α-titanium(III) bromide was studied in DFT-LDA, where its cell volume (hexagonal axes, 24 atoms) equals 597.4 Å³.
Within DFT-LDA, cubic barium tin oxide is found to have a cell volume (5 atoms) of 67.91 Å³.
Within DFT (PBE), Pb₃Ge₅ (space group #156) is found to have a cell volume of 236.2 Å³ and a number of atoms in the cell of 8.
Within MACE-MPA-0 (machine-learned potential), Zr4TeS3 (space group Pmm2) is found to have a cell volume of 156.1 Å³, a number of formula units Z of 1 and a volume per atom of 19.52 Å³.
magnesite (MgCO3) (space group R-3c) was studied in r2SCAN+rVV10, where its cell volume (hexagonal axes) equals 275.1 Å³ and its number of formula units Z equals 6.
Within DFT (PBE), Ti2TaVGe4Si4 (space group C222) is found to have a cell volume (24 atoms) of 358.1 Å³ and a volume per atom of 14.92 Å³.
Tl₈BaCaTe₆ (space group #87) was studied in r2SCAN+rVV10, where its cell volume equals 1069 Å³, its number of formula units Z equals 2 and its volume per atom equals 33.42 Å³.
Within B3LYP, cubic Laves phase ZrV₂ is found to have a cell volume (24 atoms) of 432.0 Å³ and a volume per atom of 18.00 Å³.